Simulation summary

Task: estimate the DFT (r2SCAN) result for rhombohedral Pu₂Os₃Si (R3̄m).
Answer: DOS(E_F) 1.51 per eV per atom